Crystal & Space group & System & Method & Remark & Result \\
\hline
ordered Sc0.125Al0.875N & Cm, no. 8 & C at the N position (CN), Wyckoff 4b, (x, y, z) = (0.03, 0.26, 0.18) & r²SCAN with HSE06 band edges & further charges may be stable & emission width at 300 K (electron capture at charge 0) 0.56 eV \\
Cd3ZnSe4 & P-43m & interstitial Se & r²SCAN+rVV10 with HSE06 band edges & - & emission width at 300 K (electron capture at charge +1) 0.27 eV \\
Sr2YTaO6 (strontium yttrium tantalum oxide) & P21/c, no. 14 & F at the O position (FO), Wyckoff 4e, x = 0.18, y = 0.02, z = 0.27 & r²SCAN with HSE06 band edges & further charges may be stable & emission width at 300 K (hole capture at charge 0) 0.71 eV \\
Ag2Ti4O9 (silver titanium oxide) & C2/m, no. 12 & Ti-on-Ag antisite defect (TiAg), Wyckoff 4i, at 0.02 0 0.38 in direct coordinates & r²SCAN with HSE06 band edges & further charges may be stable & emission width at 300 K (hole capture at charge +2) 0.60 eV \\
arsenopyrite-type RuSbS & - & Br at the S position (BrS) & r²SCAN with HSE06 band edges & - & emission width at 300 K (hole capture at charge 0) 0.24 eV \\
olivine-type MgAl2S4 & - & Eu at the Mg position (EuMg) & r²SCAN with HSE06 band edges & - & emission width at 300 K (electron capture at charge +1) 0.30 eV \\
Ca2BiO2(AsO4) & Cmc21, no. 36 & Sn at the Bi position (SnBi) & r²SCAN with HSE06 band edges & - & emission width at 300 K (hole capture at charge -1) 0.63 eV \\
KSnPS4 & P21/c, no. 14 & S vacancy (VS), Wyckoff 4e, x = 0.13, y = 0.08, z = 0.93 & r²SCAN with HSE06 band edges & further charges may be stable & emission width at 300 K (electron capture at charge +2) 0.57 eV \\
MoSeS & P-3m1, no. 164 & F at the S position (FS) & r²SCAN+rVV10 with HSE06 band edges & - & emission width at 300 K (electron capture at charge +1) 0.27 eV \\
Rb2SrThS4 (rubidium strontium thorium sulfide) & P2/m, no. 10 & F at the S position (FS), Wyckoff site 2m, x = 0.26, y = 0, z = 0.7 & r²SCAN+rVV10 with HSE06 band edges & further charges may be stable & emission width at 300 K (hole capture at charge 0) 0.40 eV \\
CaGeO3 perovskite & Pnma, no. 62 & O vacancy (VO), Wyckoff position 8d at (0.21, 0.54, 0.71) & r²SCAN with HSE06 band edges & - & emission width at 300 K (hole capture at charge +1) 0.67 eV \\
CuMgVO4 & Cmcm & Mg on V's site & r²SCAN with HSE06 band edges & further charges may be stable & emission width at 300 K (hole capture at charge -2) 0.30 eV \\
anhydrite (CaSO4) & - & Na at the Ca position (NaCa) & r²SCAN with HSE06 band edges & further charges may be stable & emission width at 300 K (electron capture at charge 0) 0.82 eV \\
2H-WS2 & - & C at the S position (CS) & HSE06 & further charges may be stable & emission width at 300 K (electron capture at charge 0) 0.19 eV \\
zinc-blende Ge0.5Si0.5 & - & Au at the Si position (AuSi) & r²SCAN with HSE06 band edges & further charges may be stable & emission width at 300 K (hole capture at charge -1) 0.22 eV \\
Ga4GeSb2Te & I-42m, no. 121 & Cr at the Ga position (CrGa) & r²SCAN+rVV10 with HSE06 band edges & - & emission width at 300 K (electron capture at charge 0) 0.20 eV \\
La2O2(SO4) & C2/c, no. 15 & F at the O position (FO), Wyckoff site 8f, x = 0.25, y = 0.49, z = 0.62 & r²SCAN with HSE06 band edges & - & emission width at 300 K (hole capture at charge 0) 0.63 eV \\
Mg3Te2Se & Cc, no. 9 & N at the Se position (NSe) & r²SCAN+rVV10 with HSE06 band edges & further charges may be stable & emission width at 300 K (electron capture at charge 0) 0.39 eV \\
Ba3In2P4 & C2/c & interstitial In & r²SCAN+rVV10 with HSE06 band edges & further charges may be stable & emission width at 300 K (electron capture at charge +3) 0.30 eV \\
FeSi4As4 & P1 & Sn on As's site, site 1a at 0.33 0.23 0.77 & r²SCAN with HSE06 band edges & - & emission width at 300 K (hole capture at charge -1) 0.20 eV \\
SrCa2Te3 (strontium calcium telluride) & Immm, no. 71 & N at the Te position (NTe), Wyckoff position 4j (0.5, 0, 0.17) & r²SCAN+rVV10 with HSE06 band edges & - & emission width at 300 K (electron capture at charge 0) 0.43 eV \\
karrooite (MgTi2O5) & Cmcm, no. 63 & Mg interstitial (Mg_{i}) & r²SCAN with HSE06 band edges & further charges may be stable & emission width at 300 K (hole capture at charge +1) 0.55 eV \\
CaO2 (calcium oxide) & C2/c, no. 15 & F at the O position (FO) & r²SCAN with HSE06 band edges & - & emission width at 300 K (electron capture at charge 0) 0.67 eV \\
Zr3GeO8 & I-42m, no. 121 & Nb at the Zr position (NbZr), 2a (0, 0, 0) & r²SCAN with HSE06 band edges & - & emission width at 300 K (hole capture at charge 0) 0.59 eV \\